Calculated properties

Lu₄C₃ in #220 by HSE06 -> theoretical bandgap energy 1.21 eV
Na₄FePtO₆ in #5 by HSE06 -> theoretical bandgap energy 0.51 eV